DFT results

MgGe2O5 in Cmcm was studied in HSE06, where its atomic volume equals 10.5 Å³ per atom.
CaLa3Ir8 in R3m was studied in r2SCAN, where its compression modulus equals 184 GPa.
CB electrons in LiYGa4 in P-6m2 was studied in r²SCAN + spin-orbit coupling (remark: The undoped crystal's own electrons and holes change the coefficient by 10 μV/K or more up to 10²⁰ per cm³ at 300 K, up to 10²¹ at 600 K and up to 10²¹ at 900 K, and the second set's often at heavier doping and lower temperature too. Those values hang on the overlap, and on giving electrons and holes the same relaxation time. r2SCAN can close a real gap. HSE06 gives these bands no gap), where its maximum power factor divided by relaxation time at room temperature equals 12 ×10¹⁰ W/(m K² s), its maximum power factor divided by relaxation time at 600 K equals 35 ×10¹⁰ W/(m K² s) and its maximum power factor divided by relaxation time at 900 K equals 57 ×10¹⁰ W/(m K² s).
Within rev-vdW-DF2, Pt4Pd3Si in I4/mmm is found to have a density of states within about 0.2 eV of the Fermi energy of 1.016 states/eV per atom.
Nb4TiN5 in Amm2 was studied in r2SCAN, where its E_f equals -1.37 eV atom⁻¹.
Within r2SCAN, Ca3WN4 in Pmn21 is found to have an atomic volume of 16.5 Å³ per atom.
Sc2Co2Sn2C in C2/m was studied in r2SCAN, where its C11 equals 159 GPa, its C12 equals 75.4 GPa, its C13 equals 50.6 GPa, its C22 equals 135 GPa, its C23 equals 92.9 GPa and its C33 equals 158 GPa.
cubic NaCl(100) on an orthorhombic Rb2PtS2(011) substrate, lattice match 3 was studied in r²SCAN+rVV10, where its W_sep equals 0.262 J m-2, its minimum atom–atom distance between film and substrate equals 3.04 angstrom and its interface dipole potential equals 0.487 eV.
Y2Ir3Si4 in Cmce was studied in r2SCAN, where its interband ε_2 at 3 eV equals 12 and its interband ε_2 at 5 eV equals 11.
C9H16O in P31 was studied in r²SCAN+rVV10, where its 2p-projected electron count per C site in the occupied bands equals 3.0, its band center ε_2p − E_VBM of occupied C states equals -3.78 eV, its 1s-projected electron count per H site in the occupied bands equals 0.7, its band center ε_1s − E_VBM of occupied H states equals -4.62 eV, its 2p-projected electron count per O site in the occupied bands equals 4.7 and its band center ε_2p − E_VBM of occupied O states equals -3.29 eV.
the (100) Co2NiAl5 surface in I4mm (9.9 Å thick film) was studied in r²SCAN+rVV10, where its theoretical band-gap energy equals 0.00 eV.
Within r²SCAN+rVV10, C5H7N3O2S in P21/c is found to have a 2p-projected electron count per N site in the occupied bands of 3.3, a band center ε_2p − E_VBM of occupied N states of -6.11 eV, a 3p-projected electron count per S site in the occupied bands of 4.4 and a band center ε_3p − E_VBM of occupied S states of -1.48 eV.